Within r2SCAN, Pt6ZnSn (P4/mmm) is found to have a main component Vzz of the EFG tensor at Zn of -0.09 ×10²¹ V/m², an asymmetry parameter of the electric field gradient at Zn of 0.00, a modulus of the zinc nuclear quadrupole coupling e²Qq/h of 0.266 MHz, a highest pure quadrupole resonance frequency of zinc of 0.080 MHz, a main component Vzz of the EFG tensor at Sn of 2.04 ×10²¹ V/m² and an asymmetry parameter of the electric field gradient at Sn of 0.00.
Bi2KCs2Br9 (P-3m1) was studied in r2SCAN+rVV10, where its main component Vzz of the EFG tensor at Cs equals 1.10 ×10²¹ V/m², its asymmetry parameter of the electric field gradient at Cs equals 0.00, its modulus of the cesium nuclear quadrupole coupling e²Qq/h equals 0.092 MHz, its highest pure quadrupole resonance frequency of cesium equals 0.020 MHz, its main component Vzz of the EFG tensor at K equals -0.085 ×10²¹ V/m² and its asymmetry parameter of the electric field gradient at K equals 0.00.
Within r2SCAN, HfTiCAs (P-3m1) is found to have a main component Vzz of the EFG tensor at Hf of -1.17 ×10²¹ V/m², an asymmetry parameter of the electric field gradient at Hf of 0.00, a modulus of the hafnium nuclear quadrupole coupling e²Qq/h of 95.2 MHz, a highest pure quadrupole resonance frequency of hafnium of 20.4 MHz, a main component Vzz of the EFG tensor at Ti of -0.48 ×10²¹ V/m² and an asymmetry parameter of the electric field gradient at Ti of 0.00.
Within r2SCAN, K6PtF12 (R-3) is found to have a main component Vzz of the EFG tensor at K of -1.98 ×10²¹ V/m², an asymmetry parameter of the electric field gradient at K of 0.69, a modulus of the potassium nuclear quadrupole coupling e²Qq/h of 2.88 MHz and a highest pure quadrupole resonance frequency of potassium of 1.55 MHz.
Cu2LiNaCl4 (I-42m) was studied in r2SCAN, where its main component Vzz of the EFG tensor at Na equals 0.094 ×10²¹ V/m², its asymmetry parameter of the electric field gradient at Na equals 0.00, its modulus of the sodium nuclear quadrupole coupling e²Qq/h equals 0.237 MHz, its highest pure quadrupole resonance frequency of sodium equals 0.118 MHz, its main component Vzz of the EFG tensor at Li equals -0.049 ×10²¹ V/m² and its asymmetry parameter of the electric field gradient at Li equals 0.00.
La4Rh3Ga16 (P4/mmm) was studied in r2SCAN, where its main component Vzz of the EFG tensor at La equals 3.41 ×10²¹ V/m², its asymmetry parameter of the electric field gradient at La equals 0.85, its modulus of the lanthanum nuclear quadrupole coupling e²Qq/h equals 17.0 MHz and its highest pure quadrupole resonance frequency of lanthanum equals 3.36 MHz.
Within r2SCAN, ZnMg16La2 (R3m) is found to have a main component Vzz of the EFG tensor at Zn of -1.05 ×10²¹ V/m², an asymmetry parameter of the electric field gradient at Zn of 0.00, a modulus of the zinc nuclear quadrupole coupling e²Qq/h of 3.09 MHz and a highest pure quadrupole resonance frequency of zinc of 0.927 MHz.
BaTe3S6 (Cmc21) was studied in r2SCAN+rVV10, where its main component Vzz of the EFG tensor at Ba equals 5.49 ×10²¹ V/m², its asymmetry parameter of the electric field gradient at Ba equals 0.22, its modulus of the barium nuclear quadrupole coupling e²Qq/h equals 31.3 MHz and its highest pure quadrupole resonance frequency of barium equals 15.8 MHz.
Within r2SCAN, Ni2In-type MnFeGe (P63/mmc) is found to have a main component Vzz of the EFG tensor at Ge of 2.27 ×10²¹ V/m², an asymmetry parameter of the electric field gradient at Ge of 0.00, a modulus of the germanium nuclear quadrupole coupling e²Qq/h of 10.8 MHz and a highest pure quadrupole resonance frequency of germanium of 1.79 MHz.
Ca2AsAt (R-3m) was studied in r2SCAN+rVV10, where its main component Vzz of the EFG tensor at Ca equals 1.65 ×10²¹ V/m², its asymmetry parameter of the electric field gradient at Ca equals 0.00, its modulus of the calcium nuclear quadrupole coupling e²Qq/h equals 1.63 MHz, its highest pure quadrupole resonance frequency of calcium equals 0.350 MHz, its main component Vzz of the EFG tensor at As equals 2.90 ×10²¹ V/m² and its asymmetry parameter of the electric field gradient at As equals 0.00.
Within r2SCAN, MgLa12Ge5 (Immm) is found to have a main component Vzz of the EFG tensor at Mg of -0.08 ×10²¹ V/m², an asymmetry parameter of the electric field gradient at Mg of 0.53, a modulus of the magnesium nuclear quadrupole coupling e²Qq/h of 0.393 MHz and a highest pure quadrupole resonance frequency of magnesium of 0.112 MHz.
Within r2SCAN, AgY2F7 (R-3m) is found to have a main component Vzz of the EFG tensor at Ag of 3.05 ×10²¹ V/m², an asymmetry parameter of the electric field gradient at Ag of 0.00, a main component Vzz of the EFG tensor at Y of -7.43 ×10²¹ V/m² and an asymmetry parameter of the electric field gradient at Y of 0.00.